DFT (PBE) gives HoRhCoIn4 in Pnma a cell volume V of 577.9 Å³ and a number of atoms in the cell of 28.
hybrid DFT (HSE06) gives PtCdIn in P4/nmm a cell volume V of 131.7 Å³ and a number of atoms in the cell of 6.